formula; symmetry; theory; result; lab value
hexagonal ZrNb₃S₆; P6₃22; r2SCAN; "energy above hull 7 meV/atom; cohesive energy 5.74 eV/atom; states at Fermi level 0.09 per eV per atom; unenhanced Sommerfeld coefficient 2.1 mJ/(mol K²); density 4.87 g/cm³"; -
ScHfAl6; P4/mmm; r2SCAN; "energy above hull 6 meV/atom; cohesive energy 4.45 eV/atom; states at Fermi level 0.28 per eV per atom; unenhanced Sommerfeld coefficient 5.36 mJ/(mol K²); density 4.74 g/cm³; formation energy with spin-orbit coupling -0.453 eV/atom"; -
rhombohedral LaCr₆S₈; R3̄; r2SCAN; "energy above hull 37 meV/atom; cohesive energy 4.39 eV/atom; states at Fermi level 0.19 per eV per atom; unenhanced Sommerfeld coefficient 6.6 mJ/(mol K²); density 4.22 g/cm³"; -
SrAu2Bi; Fm-3m; r2SCAN+rVV10; "energy above hull 133 meV/atom; cohesive energy 3.53 eV/atom; states at Fermi level 0.51 per eV per atom; unenhanced Sommerfeld coefficient 4.84 mJ/(mol K²); density 11.76 g/cm³; formation energy with spin-orbit coupling -0.471 eV/atom"; -
orthorhombic SrPd₂In; Pmma; r2SCAN; "energy above hull 43 meV/atom; cohesive energy 3.76 eV/atom; states at Fermi level 0.39 per eV per atom; unenhanced Sommerfeld coefficient 3.72 mJ/(mol K²); density 7.58 g/cm³"; -
V2Co9Ni; P4/mmm; r2SCAN; "energy above hull 64 meV/atom; cohesive energy 4.71 eV/atom; states at Fermi level 0.92 per eV per atom; unenhanced Sommerfeld coefficient 25.9 mJ/(mol K²); density 8.81 g/cm³"; -
orthorhombic SrY₃Ru; Pmma; r2SCAN; "energy above hull 47 meV/atom; cohesive energy 4.28 eV/atom; states at Fermi level 0.76 per eV per atom; unenhanced Sommerfeld coefficient 8.95 mJ/(mol K²); density 4.62 g/cm³"; -
SrNiPdSn2; I-4m2; r2SCAN; "energy above hull 56 meV/atom; cohesive energy 3.95 eV/atom; states at Fermi level 0.58 per eV per atom; unenhanced Sommerfeld coefficient 6.80 mJ/(mol K²); density 7.14 g/cm³; formation energy with spin-orbit coupling -0.530 eV/atom"; -
YHg2; P6/mmm; r2SCAN; "energy above hull 8 meV/atom; cohesive energy 2.18 eV/atom; states at Fermi level 0.52 per eV per atom; unenhanced Sommerfeld coefficient 3.72 mJ/(mol K²); density 11.38 g/cm³; formation energy with spin-orbit coupling -0.576 eV/atom"; -
monoclinic ZrMn₆Fe₆; Cm; r2SCAN; "energy above hull 71 meV/atom; cohesive energy 4.06 eV/atom; states at Fermi level 0.52 per eV per atom; unenhanced Sommerfeld coefficient 16.0 mJ/(mol K²); density 7.07 g/cm³"; -
NiGe2; Cmce; r2SCAN; "energy above hull 89 meV/atom; cohesive energy 4.22 eV/atom; states at Fermi level 0.37 per eV per atom; unenhanced Sommerfeld coefficient 2.58 mJ/(mol K²); density 7.62 g/cm³"; -
trigonal Sn₂AsTe; P3̄m1; r2SCAN+rVV10; "energy above hull 45 meV/atom; cohesive energy 3.27 eV/atom; states at Fermi level 0.49 per eV per atom; unenhanced Sommerfeld coefficient 4.60 mJ/(mol K²); density 6.72 g/cm³; formation energy with spin-orbit coupling -0.136 eV/atom"; -
orthorhombic Sr₃RhAu₂; Pnma; r2SCAN; "energy above hull 18 meV/atom; cohesive energy 3.56 eV/atom; states at Fermi level 0.61 per eV per atom; unenhanced Sommerfeld coefficient 8.70 mJ/(mol K²); density 7.31 g/cm³; formation energy with spin-orbit coupling -0.620 eV/atom"; -
trigonal MnFeGe; P3̄m1; r2SCAN; "energy above hull 97 meV/atom; cohesive energy 3.98 eV/atom; states at Fermi level 0.57 per eV per atom; unenhanced Sommerfeld coefficient 3.99 mJ/(mol K²); density 7.74 g/cm³"; -
Ti3Ru4Ga; Pmmm; r2SCAN; "energy above hull 14 meV/atom; cohesive energy 6.03 eV/atom; states at Fermi level 0.32 per eV per atom; unenhanced Sommerfeld coefficient 6.08 mJ/(mol K²); density 9.06 g/cm³"; -
SrBi2As2; R-3m; r2SCAN+rVV10; "energy above hull 138 meV/atom; cohesive energy 3.06 eV/atom; states at Fermi level 0.30 per eV per atom; unenhanced Sommerfeld coefficient 3.50 mJ/(mol K²); density 7.24 g/cm³; formation energy with spin-orbit coupling -0.405 eV/atom"; -
monoclinic CsPu₂F₆; C2/m; r2SCAN; "energy above hull 142 meV/atom; cohesive energy 5.00 eV/atom; states at Fermi level 0.18 per eV per atom; unenhanced Sommerfeld coefficient 3.69 mJ/(mol K²); density 5.70 g/cm³; formation energy with spin-orbit coupling -3.566 eV/atom"; -
CaRu2Al10; Cmcm; r2SCAN; "energy above hull 0.0 meV/atom; cohesive energy 4.39 eV/atom; states at Fermi level 0.31 per eV per atom; unenhanced Sommerfeld coefficient 9.4 mJ/(mol K²); density 4.03 g/cm³"; -
cubic TaCoRhZn; F4̄3m; r2SCAN; "energy above hull 27 meV/atom; cohesive energy 5.31 eV/atom; states at Fermi level 0.34 per eV per atom; unenhanced Sommerfeld coefficient 3.16 mJ/(mol K²); density 12.23 g/cm³; formation energy with spin-orbit coupling -0.410 eV/atom"; -
rhombohedral CaMg₂Al₉; R3̄m; r2SCAN; "energy above hull 29 meV/atom; cohesive energy 3.22 eV/atom; states at Fermi level 0.42 per eV per atom; unenhanced Sommerfeld coefficient 11.9 mJ/(mol K²); density 2.42 g/cm³"; -
Ti2Ta2C3; C2/m; r2SCAN; "energy above hull 21 meV/atom; cohesive energy 7.75 eV/atom; states at Fermi level 0.29 per eV per atom; unenhanced Sommerfeld coefficient 4.69 mJ/(mol K²); density 9.73 g/cm³; formation energy with spin-orbit coupling -0.874 eV/atom"; -
triclinic RhTi₅S₁₀; P1̄; r2SCAN; "energy above hull 0.0 meV/atom; cohesive energy 5.09 eV/atom; states at Fermi level 0.32 per eV per atom; unenhanced Sommerfeld coefficient 12.0 mJ/(mol K²); density 3.82 g/cm³"; -
tetragonal Ti₈PtCu₃; P4/mmm; r2SCAN; "energy above hull 52 meV/atom; cohesive energy 4.83 eV/atom; states at Fermi level 0.42 per eV per atom; unenhanced Sommerfeld coefficient 11.9 mJ/(mol K²); density 6.91 g/cm³; formation energy with spin-orbit coupling -0.259 eV/atom"; -
orthorhombic Hf₃Pt₄Si₄; Immm; r2SCAN; "energy above hull 71 meV/atom; cohesive energy 6.50 eV/atom; states at Fermi level 0.17 per eV per atom; unenhanced Sommerfeld coefficient 4.4 mJ/(mol K²); density 13.47 g/cm³; formation energy with spin-orbit coupling -0.991 eV/atom"; -
Zr6Sn2P; P-62m; r2SCAN; "energy above hull 0.0 meV/atom; cohesive energy 5.71 eV/atom; states at Fermi level 0.32 per eV per atom; unenhanced Sommerfeld coefficient 6.66 mJ/(mol K²); density 7.01 g/cm³; formation energy with spin-orbit coupling -0.815 eV/atom"; -
rhombohedral Ti₃TaTe₈; R3̄m; r2SCAN+rVV10; "energy above hull 16 meV/atom; cohesive energy 4.31 eV/atom; states at Fermi level 0.42 per eV per atom; unenhanced Sommerfeld coefficient 12.0 mJ/(mol K²); density 6.62 g/cm³; formation energy with spin-orbit coupling -0.709 eV/atom"; -
tetragonal Y₂Ir₃CuSi₄; P4̄m2; r2SCAN; "energy above hull 68 meV/atom; cohesive energy 6.19 eV/atom; states at Fermi level 0.44 per eV per atom; unenhanced Sommerfeld coefficient 10.3 mJ/(mol K²); density 9.36 g/cm³; formation energy with spin-orbit coupling -0.966 eV/atom"; -
orthorhombic La₃Al₃Si; Imm2; r2SCAN; "energy above hull 43 meV/atom; cohesive energy 4.46 eV/atom; states at Fermi level 0.62 per eV per atom; unenhanced Sommerfeld coefficient 10.29 mJ/(mol K²); density 4.61 g/cm³"; -
orthorhombic Y₃CuSn₂; Pnma; r2SCAN; "energy above hull 27 meV/atom; cohesive energy 4.53 eV/atom; states at Fermi level 0.58 per eV per atom; unenhanced Sommerfeld coefficient 8.16 mJ/(mol K²); density 6.05 g/cm³; formation energy with spin-orbit coupling -0.732 eV/atom"; -
hexagonal WAl₅; P6₃22; r2SCAN; "energy above hull 0.0 meV/atom; cohesive energy 4.50 eV/atom; states at Fermi level 0.15 per eV per atom; unenhanced Sommerfeld coefficient 2.16 mJ/(mol K²); density 5.84 g/cm³; formation energy with spin-orbit coupling -0.169 eV/atom"; WAl5 (P63): density 5.742 g/cm³ (X-ray)
orthorhombic Sc₆Ni₅Ge; Immm; r2SCAN; "energy above hull 57 meV/atom; cohesive energy 4.79 eV/atom; states at Fermi level 0.67 per eV per atom; unenhanced Sommerfeld coefficient 19.0 mJ/(mol K²); density 5.47 g/cm³"; -
monoclinic CoNi₂; C2/m; r2SCAN; "energy above hull 28 meV/atom; cohesive energy 4.67 eV/atom; states at Fermi level 0.98 per eV per atom; unenhanced Sommerfeld coefficient 6.93 mJ/(mol K²); density 9.24 g/cm³"; -